Computed values

- HgCdBeTe3 (Cm): PET-MAD-S 1.6 (machine-learned potential) bulk modulus K 43 GPa
- MgLaSrSbO6 (Pc): r2SCAN meta-GGA bulk modulus K 141 GPa
- SmHO (F-43m): r2SCAN meta-GGA bulk modulus K 127 GPa
- ZnNbZr2 (P4/mmm): r2SCAN meta-GGA bulk modulus K 110 GPa